| formula | symmetry | theory | remark | top zone-centre optical mode [1/cm] |
|---|---|---|---|---|
| CoPdPt2N | P4/mmm | DFT (r2SCAN) | doubtful; without LO-TO splitting | 628 |